Calculated properties

Q: What does r2SCAN+rVV10 give for SrScBi3 (Pbcm)?
A: The resistivity times mean free path along worst axis is 710 ×10⁻¹⁶ Ω m².

Q: What does PBEsol give for Sc3CoIn2 (P4/mmm, tetragonal) (at 15 GPa)?
A: The density of states within about 0.2 eV of the Fermi level is 0.593 states/eV per atom, the orbital moment of the most magnetic element is 0.021 μB and the spin polarisation near the Fermi level is 7.35 %.